DFT results

crystal; symmetry; functional; remark; result
Ca2MgPd13Si2; I4mm; r2SCAN; -; magnetic moment 0.00 μB per formula unit
CrVO4-type gallium phosphate; -; HSE06; -; magnetic moment 0.00 μB per formula unit
MgMnPt2O6; R3; r²SCAN+U; -; total spin moment 0.00 μB per formula unit
LuFe2O4; R-3m; r²SCAN+D3; "D3 may have made this false; in its own antiferromagnetic order"; total spin moment 0.00 μB/formula unit